Simulation summary

DFT-PBEsol gives tetragonal Y2SiWO8 [I-4] a cell volume V (Z = 2) of 275.3 Å³ and a volume per atom of 11.47 Å³. SevenNet-0+D3(BJ) (machine-learned potential) predicts that tetragonal Ti2SrSnO6 [P4/mmm] has a cell volume V (Z = 1) of 120.7 Å³. DFT-r2SCAN gives MgNbPd6 [P4/mmm] a cell volume V (8 atoms) of 121.5 Å³. DFT (LDA) gives cubic argentous oxide a cell volume V (6 atoms) of 102.0 Å³ and a volume per atom of 16.99 Å³.